Calculated properties

1. Ag2IrWO6 (R-3, rhombohedral): r²SCAN volume of the unit cell (hexagonal axes, Z = 3) 344.4 Å³, volume per atom 11.48 Å³
2. CdHgTe2 (P3m1): PBEsol+D3 volume of the unit cell 130.9 Å³, number of atoms in the cell 4